DFT results

## K2 O4 Sr1 Ti1 in Pmn2_1, #31
r2SCAN shifted to the HSE06 gap results
n∞: 1.69
clamped-ion dielectric permittivity ε(∞): 2.87
refractive index n (λ = 589 nm): 1.72
Δn (long-wavelength limit): 0.016
birefringence Δn at 589 nm: 0.018
Abbe number Vd: 36

## SrCaMnTiO6 in P21
r2SCAN+U shifted to the HSE06 gap results
n∞: 2.34
clamped-ion dielectric permittivity ε(∞): 5.49
refractive index n (λ = 589 nm): 2.48
Δn (long-wavelength limit): 0.007
birefringence Δn at 589 nm: 0.009
Abbe number Vd: 12

## O6 Pb1 Se2 in P2_1/c, #14
r2SCAN shifted to the HSE06 gap results
n∞: 2.00
clamped-ion dielectric permittivity ε(∞): 4.00
refractive index n (λ = 589 nm): 2.10
Δn (long-wavelength limit): 0.130
birefringence Δn at 589 nm: 0.135
Abbe number Vd: 12

## Ca2 In1 O6 Sb1 in P2_1/c, #14
r2SCAN shifted to the HSE06 gap results
n∞: 1.91
clamped-ion dielectric permittivity ε(∞): 3.67
refractive index n (λ = 589 nm): 1.95
Δn (long-wavelength limit): 0.012
birefringence Δn at 589 nm: 0.012
Abbe number Vd: 35

## Ba4 Mo2 Na2 O11 in Amm2, #38
r2SCAN shifted to the HSE06 gap results
n∞: 2.03
clamped-ion dielectric permittivity ε(∞): 4.13
refractive index n (λ = 589 nm): 2.10
Δn (long-wavelength limit): 0.065
birefringence Δn at 589 nm: 0.082
Abbe number Vd: 22

## Ag3MgF6 in P21/c
r2SCAN shifted to the HSE06 gap results
n∞: 1.99
clamped-ion dielectric permittivity ε(∞): 3.96
refractive index n (λ = 589 nm): 1.69
Δn (long-wavelength limit): 0.425
birefringence Δn at 589 nm: 0.116
direct optical absorption onset E_onset at 1 μm⁻¹: 1.66 eV

## AuCrF6 in R-3
r2SCAN+U shifted to the HSE06 gap results
n∞: 2.15
clamped-ion dielectric permittivity ε(∞): 4.60
refractive index n (λ = 589 nm): 2.83
Δn (long-wavelength limit): 0.103
birefringence Δn at 589 nm: 0.285
direct optical absorption onset E_onset at 1 μm⁻¹: 2.36 eV

## Na2LiGaBr4 in Imma
r2SCAN+rVV10 shifted to the HSE06 gap results
n∞: 1.92
clamped-ion dielectric permittivity ε(∞): 3.67
refractive index n (λ = 589 nm): 1.98
Δn (long-wavelength limit): 0.015
birefringence Δn at 589 nm: 0.019
Abbe number Vd: 20

## Ba2MnAlS5 in Cmc21
r2SCAN+rVV10 shifted to the HSE06 gap results
n∞: 2.48
clamped-ion dielectric permittivity ε(∞): 6.13
refractive index n (λ = 589 nm): 2.55
Δn (long-wavelength limit): 0.171
birefringence Δn at 589 nm: 0.135
direct optical absorption onset E_onset at 1 μm⁻¹: 0.81 eV

## Cs2 Pa1 Se6 U1 in Fm-3m, #225
r2SCAN+rVV10 shifted to the HSE06 gap results
n∞: 3.05
clamped-ion dielectric permittivity ε(∞): 9.29
refractive index n (λ = 589 nm): 2.62
direct optical absorption onset E_onset at 1 μm⁻¹: 1.06 eV
calculated E_onset − Eg: 0.04 eV
direct optical absorption onset E_onset at 10 μm⁻¹: 1.19 eV

## Na3 Rh1 S6 Ti2 in C2/m, #12
r2SCAN shifted to the HSE06 gap results
n∞: 3.38
clamped-ion dielectric permittivity ε(∞): 11.4
refractive index n (λ = 589 nm): 1.87
Δn (long-wavelength limit): 1.364
birefringence Δn at 589 nm: 1.614
direct optical absorption onset E_onset at 1 μm⁻¹: 1.00 eV

## F8 In2 Tl1 W1 in C2/m, #12
r2SCAN+U shifted to the HSE06 gap results
n∞: 2.55
clamped-ion dielectric permittivity ε(∞): 6.48
Δn (long-wavelength limit): 1.793
birefringence Δn at 589 nm: 1.225
direct optical absorption onset E_onset at 1 μm⁻¹: 1.01 eV
calculated E_onset − Eg: 0.12 eV

## C4H4N8 in P21/c
r2SCAN+rVV10 shifted to the HSE06 gap results
n∞: 1.81
clamped-ion dielectric permittivity ε(∞): 3.29
refractive index n (λ = 589 nm): 1.87
Δn (long-wavelength limit): 0.364
birefringence Δn at 589 nm: 0.418
Abbe number Vd: 20

## Cu1 Na1 S3 Zr1 in Cmcm, #63
r2SCAN shifted to the HSE06 gap results
n∞: 2.75
clamped-ion dielectric permittivity ε(∞): 7.56
refractive index n (λ = 589 nm): 3.10
Δn (long-wavelength limit): 0.403
birefringence Δn at 589 nm: 0.607
direct optical absorption onset E_onset at 1 μm⁻¹: 1.46 eV

## Rb4BiH in Cmcm
r2SCAN shifted to the HSE06 gap + SOC results
n∞: 2.61
clamped-ion dielectric permittivity ε(∞): 6.83
refractive index n (λ = 589 nm): 2.12
Δn (long-wavelength limit): 0.115
birefringence Δn at 589 nm: 0.367
direct optical absorption onset E_onset at 1 μm⁻¹: 0.97 eV

## Ag1 K1 Te3 U1 in Cmcm, #63
r2SCAN+rVV10 shifted to the HSE06 gap results
n∞: 2.70
clamped-ion dielectric permittivity ε(∞): 7.31
refractive index n (λ = 589 nm): 3.02
Δn (long-wavelength limit): 0.303
birefringence Δn at 589 nm: 0.444
direct optical absorption onset E_onset at 1 μm⁻¹: 1.92 eV

## Ra4CoRe2O12 in R-3m
r2SCAN+U shifted to the HSE06 gap results
n∞: 2.31
clamped-ion dielectric permittivity ε(∞): 5.31
refractive index n (λ = 589 nm): 2.44
Δn (long-wavelength limit): 0.037
birefringence Δn at 589 nm: 0.038
Abbe number Vd: 11

## H1 S1 Tl1 in Cmcm, #63
r2SCAN shifted to the HSE06 gap results
n∞: 2.49
clamped-ion dielectric permittivity ε(∞): 6.20
refractive index n (λ = 589 nm): 2.79
Δn (long-wavelength limit): 0.348
birefringence Δn at 589 nm: 0.647
direct optical absorption onset E_onset at 1 μm⁻¹: 1.92 eV

## C16H22O2 in P-1, #2
r2SCAN+rVV10 shifted to the HSE06 gap results
n∞: 1.68
clamped-ion dielectric permittivity ε(∞): 2.84
refractive index n (λ = 589 nm): 1.71
Δn (long-wavelength limit): 0.086
birefringence Δn at 589 nm: 0.099
Abbe number Vd: 32

## Cs3 Dy1 Se6 Y2 in C2/m, #12
r2SCAN+rVV10 shifted to the HSE06 gap results
n∞: 2.27
clamped-ion dielectric permittivity ε(∞): 5.16
refractive index n (λ = 589 nm): 2.41
Δn (long-wavelength limit): 0.063
birefringence Δn at 589 nm: 0.089
Abbe number Vd: 11

## Br1 Cl2 Ho2 N1 in C2/m, #12
r2SCAN+rVV10 shifted to the HSE06 gap results
n∞: 2.04
clamped-ion dielectric permittivity ε(∞): 4.16
refractive index n (λ = 589 nm): 2.09
Δn (long-wavelength limit): 0.052
birefringence Δn at 589 nm: 0.060
Abbe number Vd: 26

## Al2 O8 Si2 Sr1 in P2_1/c, #14
r2SCAN shifted to the HSE06 gap results
n∞: 1.56
clamped-ion dielectric permittivity ε(∞): 2.44
refractive index n (λ = 589 nm): 1.57
Δn (long-wavelength limit): 0.007
birefringence Δn at 589 nm: 0.007
Abbe number Vd: 77
experimental value: Al2 O8 Si2 Sr1 (phase not stated): refractive index = 1.582 (at 589 nm, middle principal value)

## C10H12Cl2CuN4O2 in P-1, #2
r2SCAN+rVV10 shifted to the HSE06 gap results
n∞: 1.77
clamped-ion dielectric permittivity ε(∞): 3.13
refractive index n (λ = 589 nm): 1.81
Δn (long-wavelength limit): 0.277
birefringence Δn at 589 nm: 0.299
Abbe number Vd: 26

## LuAl(BO3)2 in R-3
r2SCAN shifted to the HSE06 gap results
n∞: 1.75
clamped-ion dielectric permittivity ε(∞): 3.06
refractive index n (λ = 589 nm): 1.76
Δn (long-wavelength limit): 0.055
birefringence Δn at 589 nm: 0.057
Abbe number Vd: 76